Simulation summary

LaBa2B18 (P4/mmm, #123) | r2SCAN | Vzz(Ba) 0.05 ×10²¹ V/m² | Ba quadrupolar asymmetry parameter ηQ 0.00 | magnitude of the Ba quadrupole coupling constant 0.291 MHz | highest Ba NQR frequency 0.145 MHz
Y2ScAlO (P4/mmm) | r2SCAN | compression modulus 94 GPa
MnBi2F8 (C2/m, #12) | r2SCAN+U | Mn spin moment magnitude (with SOC) 4.35 Bohr magnetons
Nb3Sc2MgN6 (C2/m, #12) | r2SCAN | Re εr at 633 nm wavelength -6.0 | dielectric loss factor ε″ at 633 nm wavelength 10
CrVC (Fdd2, #43) | r2SCAN | compression modulus 185 GPa
monolayer WSSe (Se side down) on Pd(110) | r2SCAN+rVV10 | unrelaxed work of adhesion 1.39 J m⁻² | interfacial separation d_int 2.31 Å | contact work function 4.82 eV
Al4SiO8 (C2/m, #12) | r2SCAN | formation enthalpy -3.19 eV/atom
Mg4AuSn2 (Cmmm) | r2SCAN | reflectivity (450 nm) 68 % | reflectivity (550 nm) 64 % | reflectivity (633 nm) 60 % | reflectivity (650 nm) 59 %
Ga3AuMg3Ge2 (P-62m, #189) | r2SCAN | plasma frequency ωp 4.70 eV | vF,rms 8.00 ×10⁵ m/s | interconnect figure of merit ρλ 19.2 ×10⁻¹⁶ Ω m² | minimum unscreened plasma frequency 4.59 eV | ωp,max 4.92 eV | ρ0λ along the best axis 17.8 ×10⁻¹⁶ Ω m²
C10H15N3O2 (P2/c, #13) | r2SCAN+rVV10 | n-type DOS effective mass 11 m₀ | effective DOS Nc (T = 300 K) 8.7e+20 cm⁻³ | energy difference between the first and second conduction bands 0.00 eV | effective hole mass 2.8 m₀ | hole DOS effective mass 4.6 m₀ | effective valence band density of states (300 K) 2.5e+20 cm⁻³
YAsO3 (R3m) | LDA (remark: without LO-TO splitting) | highest phonon wavenumber at q = 0 (without LO–TO splitting) 745 cm-1
Rb2PtP2 (Cmcm) | r2SCAN+rVV10 | Vzz(P) 4.26 ×10²¹ V/m² | P quadrupolar asymmetry parameter ηQ 0.48
SnIn2GeS4 (P2/m, #10) | HSE06 | compression modulus 62 GPa
CoCr3P6Te2O24 (P1) | r2SCAN+U | logarithmic derivative of the magnetic moment with respect to volume 0.07 | bulk modulus B 56.8 GPa
Sn3MnSr (Pm-3m, #221) | PBEsol (remark: not the ground state) | volume 26.0 Å³/atom
V2CrFrO7 (P2/c, #13) | r2SCAN+U | Cr spin moment magnitude (with SOC) 2.38 Bohr magnetons | total spin magnetic moment with spin-orbit coupling 3.00 μB per formula unit